DFT results

rhombohedral IrNiSn4 (R-3m, No. 166)
functional: DFT (PBEsol)
cell volume V (hexagonal axes, Z = 3): 370.6 Å³

Ag2ZrTiN2S2 (Pm)
functional: r2SCANh
volume of the conventional unit cell: 129.8 Å³
number of atoms in the cell: 8

hexagonal Sc3PtCu2In3 (P-62m, No. 189)
functional: DFT (r2SCAN)
volume of the unit cell: 171.1 Å³
number of formula units Z: 1

monoclinic Sc6Ir3RhCu2 (Cm, No. 8)
functional: SevenNet-0 (machine-learned potential)
unit cell volume (24 atoms): 411.0 Å³
volume per atom: 17.12 Å³

α-ZrSi (Pnma)
functional: DFT (r2SCAN)
unit cell volume: 141.3 Å³
number of atoms in the cell: 8

KCuHfTe3 (Cmcm)
functional: r2SCAN+rVV10
unit cell volume (Z = 4): 685.7 Å³
volume per atom: 28.57 Å³

tetragonal CeRuPO (P4/nmm, No. 129)
functional: DFT (PBEsol)
conventional cell volume (Z = 2): 124.0 Å³

tetragonal SrPdGe3 (I4mm, No. 107)
functional: DFT (r2SCAN)
volume of the unit cell: 206.5 Å³
number of atoms in the cell: 10

trigonal HgZnSe2 (P3m1, No. 156)
functional: PET-MAD-S 1.6 (machine-learned potential)
cell volume V: 104.4 Å³
number of formula units Z: 1
volume per atom: 26.09 Å³

triclinic Co2P3O10 (P-1, No. 2)
functional: r2SCAN+U
volume of the conventional unit cell: 450.9 Å³
number of atoms in the cell: 30
volume per atom: 15.03 Å³

InNbRuS5 (P1)
functional: r2SCAN+rVV10
volume of the unit cell: 1007 Å³
number of atoms in the cell: 48

tetragonal Sc4GaS3 (I4/mmm, No. 139)
functional: r2SCAN+rVV10
cell volume V: 293.8 Å³
number of atoms in the cell: 16
volume per atom: 18.36 Å³